Simulation summary

* BaZn3 (space group Pmmn): r2SCAN meta-GGA unit cell volume (8 atoms) 194.8 Å³